Computed values

Formula; Space group; Case; Functional; Formation energy from the elements [eV atom⁻¹]
V₃Mn₄Ga; R3̄m, no. 166; -; DFT (r2SCAN); -0.28
Lu₅YO₉; P31m, no. 157; -; DFT-PBEsol; -3.55
Hf₈Zr₈C₁₂F₉; P3̄m1, no. 164; -; DFT (r2SCAN); -1.92
Bi₂S₁.₈₇₅Se₁.₁₂₅; Pnma, no. 62; chemically disordered alloy; r2SCAN+rVV10; -0.44